Computed values

Q: What does SG4 give for Pd2PtAl in P4/mmm?
A: The unit cell volume is 56.99 Å³ and the number of atoms in the cell is 4.

Q: What does PET-MAD-S 1.6 (machine-learned potential) give for CuAl2SiN4 in P-6m2?
A: The unit cell volume (Z = 1) is 79.16 Å³ and the volume per atom is 9.895 Å³.

Q: What does DFT (r2SCAN) give for YLuAl2O6 in No. 121?
A: The unit cell volume is 198.5 Å³, the number of atoms in the cell is 20 and the volume per atom is 9.927 Å³.

Task: estimate the PBE+D3 result for C15 TaV2 in No. 227.
Answer: unit cell volume 349.7 Å³, number of formula units Z 8 and volume per atom 14.57 Å³

Q: What does MACE-MPA-0 (machine-learned potential) give for PbBeSnTe3 in Imm2?
A: The unit cell volume is 361.8 Å³, the number of atoms in the cell is 12 and the volume per atom is 30.15 Å³.

Task: estimate the DFT-PBEsol result for Ru2NiAl3 in P4/mmm.
Answer: unit cell volume (6 atoms) 76.56 Å³ and volume per atom 12.76 Å³

Q: What does r²SCAN+rVV10 give for Cs3AgSn2Cl9 in P-3m1?
A: The unit cell volume is 456.8 Å³ and the number of formula units Z is 1.

Q: What does r²SCAN+U give for Hg2MnF6 in No. 87?
A: The unit cell volume is 381.4 Å³, the number of formula units Z is 2 and the volume per atom is 21.19 Å³.

Q: What does DFT-PBEsol give for tetragonal BaTiO3 in P4mm?
A: The unit cell volume (Z = 1) is 63.27 Å³.

Q: What does PBE+D3(BJ) give for InAl5N6 in No. 8?
A: The unit cell volume is 269.8 Å³ and the number of atoms in the cell is 24.

Task: estimate the hybrid DFT (HSE06) result for Na2Li4SbAs in No. 141.
Answer: unit cell volume 576.0 Å³ and number of formula units Z 4

Q: What does DFT (LDA) give for Ge4Se3Te in P4mm?
A: The unit cell volume is 180.5 Å³ and the number of formula units Z is 1.